Computed values

| formula | space group | case | functional | remark | result |
|---|---|---|---|---|---|
| CuSbAs2 | I-42d, tetragonal | at 600 K | r2SCAN+rVV10 | - | κ_lat 4.6 W m-1 K-1; lattice thermal conductivity κl in the absence of isotopic disorder 4.6 W m-1 K-1; κL at 100 nm grain size 3.0 W m-1 K-1; thermal diffusivity α (lattice only) 2.7 mm²/s; ρc_v 1.71 MJ/(m³ K); anharmonic phonon linewidth as a percentage of phonon frequency (weighted by heat capacity) 3.0 |
| RuRhPd2 | R3m, rhombohedral | - | DFT (r2SCAN) | - | L* 88; CIELAB a* 0.00; CIELAB b* (+ yellow, − blue) 2; C* 2 |
| Ba2TiSe3S | Immm | - | hybrid DFT (HSE06) | - | computed smallest direct band-gap energy Eg,dir 0.49 eV; bandgap calculated with spin–orbit coupling (SOC) 0.37 eV; computed SOC-corrected minimum direct gap 0.37 eV |
| Ba2Pd4AlSn | P-3m1, trigonal | - | DFT (r2SCAN) | - | C_abs/V of a small sphere in water (400–700 nm) 31 μm²/μm³; C_abs/V of a small sphere in water (700–1350 nm) 5.8 μm²/μm³ |
| Ni3IrGa4 | I4/mmm | - | DFT (r2SCAN) | metallic, and in good metals electrons carry most of the heat | K/G 3.49; longitudinal sound velocity 4.91 km/s; transverse speed of sound 2.24 km/s; Debye velocity 2.52 km/s; Debye temperature 323 K; κ_min 0.97 W m-1 K-1 |
| Mg23Ga6 | Fm-3m, cubic | - | DFT (r2SCAN) | - | real part of the dielectric function at 633 nm -25; Im(ε) at 633 nm 25 |
| BaInCrF6 | P3m1, trigonal | - | r2SCAN + spin-orbit coupling | - | orbital moment of Cr for c-axis magnetisation -0.026 Bohr magnetons; orbital magnetic moment of chromium with spins along the a axis -0.025 Bohr magnetons |
| YC3N5 | P2_1/c, monoclinic | - | r2SCAN+rVV10 | - | mass density 3.68 g cm⁻³; E_hull (compound itself excluded from the hull) 5 meV atom⁻¹; energy of cohesion 6.32 eV per atom |
| BaCuTeF | P4/nmm, tetragonal | - | r2SCAN + spin-orbit coupling | The undoped crystal's own electrons and holes change the coefficient by 10 μV/K or more up to 10¹⁸ per cm³ at 900 K, and the second set's often at heavier doping and lower temperature too. Those values hang on the gap, and on giving electrons and holes the same relaxation time. r2SCAN usually makes a gap too narrow. HSE06 gives these bands a gap of 1.72 eV | intrinsic S at T = 600 K (DOS scattering model) -769 μV K⁻¹; intrinsic S at T = 900 K (DOS scattering model) -548 μV K⁻¹ |
| Rh2CuAl9 | P-3m1 | - | WC | - | computed energy gap 0.00 eV |
| LiZn2Ga | Pmmn, orthorhombic | - | DFT (r2SCAN) | - | E_f -0.17 eV per atom |
| Mg2RhGa | P6_3/mmc, hexagonal | - | DFT (r2SCAN) | - | spectral position of the reflectivity minimum 630 nm; R_min at the reflectivity dip 52 % |
| LiNbO3-type PbZnO3 | R3c | at 300 K | DFT (r2SCAN) | - | κph ∥ a 5.6 W m-1 K-1; κph ∥ b 5.6 W m-1 K-1; κ_lat (c axis) 5.3 W m-1 K-1 |
| TbFe6Ga6 | Immm, orthorhombic | - | DFT (r2SCAN) | - | net non-4f magnetic moment 13.11 μB per formula unit; magnetisation excluding the 4f contribution 0.83 T; percentage spin polarisation at EF without 4f moments 45 |
| CaCe2ZrO6 | R-3, rhombohedral | - | DFT-PBEsol | - | volume per atom 14.6 Å³/atom |
| CsRbPdBr4 | Pmmm | - | r2SCAN+rVV10 | - | distance to the convex hull 16 meV atom⁻¹; energy of cohesion 3.06 eV per atom; mass density 3.98 g cm⁻³ |
| BaIrGa4 | Pmma, orthorhombic | - | DFT (r2SCAN) | - | E_f -0.52 eV per atom |
| WAl5 | C2/c | Ta substituting for W, 1 in 6 | AM05 | - | electronic DOS in a window of about ±0.4 eV centered on the Fermi energy 0.240 states/eV per atom |
| ordered Ba0.5Sr0.5CuSF | P4mm, tetragonal | n-type carriers | r2SCAN + spin-orbit coupling | - | Seebeck coefficient S at T = 900 K and doping concentration 1e+18 cm⁻³ -614 μV K⁻¹; Seebeck coefficient S at T = 900 K and doping concentration 1e+19 cm⁻³ -416 μV K⁻¹; Seebeck coefficient S at T = 900 K and doping concentration 1e+20 cm⁻³ -222 μV K⁻¹; Seebeck coefficient S at T = 900 K and doping concentration 1e+21 cm⁻³ -68 μV K⁻¹ |
| diopside (CaMgSi2O6) | C2/c | P on Si's site | hybrid DFT (HSE06) | - | (+/−) transition level above the valence band 5.03 eV; (+/−) transition level below the conduction band 1.97 eV |
| Li(110) [Im-3m]/ZrO2(110) [P2_1/c] | - | - | r2SCAN+rVV10 | - | shortest interfacial contact distance 1.83 angstrom; interface dipole Δ 1.21 eV |
| PrCr2Si2C | P4/mmm, tetragonal | - | DFT (r2SCAN) | - | u_rms of Pr along c at 298 K 0.063 angstrom; r.m.s. amplitude of thermal vibration of Pr transverse to the c-axis at T = 298 K 0.063 angstrom; u_rms of Cr along c at 298 K 0.064 angstrom; r.m.s. amplitude of thermal vibration of Cr transverse to the c-axis at T = 298 K 0.060 angstrom; u_rms of Si along c at 298 K 0.069 angstrom; r.m.s. amplitude of thermal vibration of Si transverse to the c-axis at T = 298 K 0.067 angstrom |
| ordered Mg0.5Zn0.5O | P3m1, trigonal | n-type carriers | HSE06 + spin-orbit coupling | - | Seebeck coefficient S at T = 900 K and doping concentration 1e+18 cm⁻³ -486 μV K⁻¹; Seebeck coefficient S at T = 900 K and doping concentration 1e+19 cm⁻³ -290 μV K⁻¹; Seebeck coefficient S at T = 900 K and doping concentration 1e+20 cm⁻³ -120 μV K⁻¹ |
| NaAgMgBr4 | Imma, orthorhombic | - | r2SCAN+rVV10 shifted to the HSE06 gap | - | refractive index at 589 nm for light polarized along a 1.86; index of refraction along b at a wavelength of 589 nm 1.86; refractive index along the c axis at 589 nm 1.88 |
| BiSbTe3 | P2_1/m, monoclinic | - | HSE06 + spin-orbit coupling | - | intrinsic thermopower along the third most conductive direction at 300 K -64 μV K⁻¹; intrinsic thermopower along the third most conductive direction at 600 K 12 μV K⁻¹; intrinsic thermopower along the third most conductive direction at 900 K 64 μV K⁻¹ |
| LiBaGdO3 | Cmcm, orthorhombic | - | r2SCAN shifted to the HSE06 gap | - | photon energy at which the direct absorption coefficient reaches 1 μm⁻¹ 4.78 eV; computed onset energy in excess of the band gap Eg 0.36 eV; photon energy at which the direct absorption coefficient reaches 10 μm⁻¹ 5.96 eV; direct optical absorption coefficient α at λ = 589 nm 0.00 per μm; η_max of an ideal 0.5 μm thick solar cell (direct transitions only) 0.0 % |
| CaPtMnSi2 | I-4m2, tetragonal | - | PET-OMat-S (machine-learned potential) | - | lowest zone-centre optic mode frequency (negative when imaginary) 154.5 cm^-1 |
| MnAl5 | P-62m, hexagonal | +1% biaxial strain in the (0001) plane | PET-OMat-S (machine-learned potential) | - | lowest zone-centre optic mode frequency (negative when imaginary) 129.4 cm^-1 |
| C22H22N4 | P-1, triclinic | - | r2SCAN+rVV10 shifted to the HSE06 gap | - | n(589 nm) at 21° from the b axis 1.63; real part of the refractive index at 589 nm with the electric field 20° off the a axis 1.86; principal refractive index at 589 nm (axis inclined 40° to c) 2.03 |
| MgGa5O8 | F-43m, cubic | - | DFT (r2SCAN) | - | imaginary dielectric function ε2 (interband only) at 3 eV 0.56; imaginary dielectric function ε2 (interband only) at 5 eV 0.12 |
| KSrCoH6 | F-43m, cubic | Ba_K | r2SCAN with HSE06 band edges | - | (+/0) donor level above the valence band 4.17 eV; (+/0) donor level below the conduction band 0.20 eV |
| PtAg6Au | P4/mmm, tetragonal | - | DFT (r2SCAN) | - | imaginary dielectric function ε2 (interband only) at 0.5 eV 155; imaginary dielectric function ε2 (interband only) at 0.75 eV 35; imaginary dielectric function ε2 (interband only) at 1 eV 14; imaginary dielectric function ε2 (interband only) at 1.25 eV 10; imaginary dielectric function ε2 (interband only) at 1.5 eV 8.0; imaginary dielectric function ε2 (interband only) at 2 eV 7.3 |